DFT results

Task: estimate the PET-OMat-S (machine-learned potential) result for SrCuF4 [Cmcm, orthorhombic].
Answer: lowest optical phonon frequency at Γ (imaginary shown as negative) -107.0 1/cm